Calculated properties

## Al4CuNi2Co [No. 99], neutral Cu vacancy (VCu), 32-site supercell
DFT (LDA) results
remark: doubtful
total spin moment ms of the cell: 1.307 μ_B

## In2BaTe4 [No. 66], Te-site P (PTe) (site 1 of 2), 1 in every 16 substituted
Hartree-Fock results
total spin moment ms of the cell: 1 μ_B
maximum local spin moment: 0.596 μ_B

## In5P3S3 [No. 6], In-site Pb (PbIn) (next to 1 P and 3 S), 1 in every 15 substituted
DFT-PBEsol results
remark: doubtful: the moment doesn't fit the electron count, so bands are partly filled on this k-mesh
total spin moment ms of the cell: 0.828 μ_B
maximum local spin moment: 0.140 μ_B

## In2CdSeTe3 [No. 1], In-site Zr (ZrIn) (site 1 of 2), 1 in every 10 substituted
BEEF-vdW results
remark: doubtful: the moment doesn't fit the electron count, so bands are partly filled on this k-mesh
total spin moment ms of the cell: 0.749 μ_B
maximum local spin moment: 0.380 μ_B

## rhombohedral vanadium(III) oxide, vanadium-site Pb (Pb_V), 1 in every 16 substituted
HISS results
total spin moment ms of the cell: 29 μ_B
maximum local spin moment: 1.715 μ_B

## KU2Se6 [Immm], Ta substituting for U, 25% Ta
hybrid DFT (HSE06) results
total spin moment ms of the cell: 7.136 μ_B
maximum local spin moment: 1.975 μ_B

## Zn2Hg2OF6 [No. 227], neutral Zn vacancy (VZn), 44-site supercell
r2SCAN+rVV10 results
remark: doubtful: the moment doesn't fit the electron count, so bands are partly filled on this k-mesh
total spin moment ms of the cell: 1.896 μ_B
maximum local spin moment: 0.348 μ_B

## HfAg2RbCsSe4 [No. 3], neutral Hf vacancy (VHf), 36-site supercell
TM results
total spin moment ms of the cell: 0.000 μ_B
maximum local spin moment: 0.233 μ_B

## 3R β-CuCNS [No. 160], Cu-site Ge (GeCu), 1 in every 16 substituted
DFT (LDA) results
total spin moment ms of the cell: 0.999 μ_B
maximum local spin moment: 0.256 μ_B

## HfZr3S6Se2 [P2/m], V substituting for Zr (site 3 of 3), 1 in 6
r2SCAN+D3(BJ)-ATM results
total spin moment ms of the cell: 1 μ_B
maximum local spin moment: 1.320 μ_B

## KRb4I5 [No. 71], neutral I vacancy (VI) (site 3 of 3), 30-site supercell
r2SCAN+D4 results
total spin moment ms of the cell: 1 μ_B
maximum local spin moment: 0.025 μ_B

## Zn3CdS2Se2 [No. 160], neutral Cd vacancy (VCd), 32-site supercell
vdW-DF-C09 results
remark: doubtful: the moment doesn't fit the electron count, so bands are partly filled on this k-mesh
total spin moment ms of the cell: 0.851 μ_B
maximum local spin moment: 0.159 μ_B